Q: What does isotropic Eliashberg theory in r²SCAN give for Ba3O2 (P4/nmm) (spin-orbit: if heavy)?
A: The r2SCAN-based isotropic Migdal–Eliashberg critical temperature corrected for spin-orbit interaction where applicable is 0.2 K.